Calculated properties

## V-Rh-Zn compound VRh2Zn (Fm-3m, cubic)
r²SCAN with spin–orbit coupling results
rhodium orbital moment m_orb for S ∥ a: -0.006 μB

## sodium copper sulfide Na2Cu4S3 (C2/m, monoclinic)
r2SCAN results
pressure derivative of the band gap: 14.2 meV/GPa
computed change in band gap per unit volumetric strain: -0.77 eV
computed volume deformation potential of the minimum direct band gap: -0.77 eV
bulk modulus (K): 54.4 GPa

## Ag3Sn5P6 (I-42m)
r2SCAN results
average volume per atom: 23.6 Å³ per atom

## As8Te9 (R-3m)
r²SCAN+rVV10 results
σ_abs/V for a small spherical nanoparticle in water at λ = 400–700 nm: 5.4 μm²/μm³
σ_abs/V for a small spherical nanoparticle in water at λ = 700–1350 nm: 1.4 μm²/μm³

## C19H13ClN2 (P-1, triclinic)
r²SCAN+rVV10 results
ΔE_f: 0.02 eV per atom

## barium titanium oxide Ba4Ti3O10 (Fmm2, orthorhombic), conduction electrons
HSE06 with spin–orbit coupling results
S at carrier concentration 1e+18 cm⁻³ and T = 600 K: -652 μV/K
S at carrier concentration 1e+19 cm⁻³ and T = 600 K: -454 μV/K
S at carrier concentration 1e+20 cm⁻³ and T = 600 K: -256 μV/K
S at carrier concentration 1e+21 cm⁻³ and T = 600 K: -93 μV/K

## Ca2Cl3F (Pmn2_1, orthorhombic)
PBEsol results
one-third of the trace of the high-frequency dielectric tensor: 3.180
n_∞ (orientational average): 1.783

## holmium indium tin chloride HoInSnCl6 (P312, trigonal)
r²SCAN+rVV10 results
electron effective mass: 1.60 m_0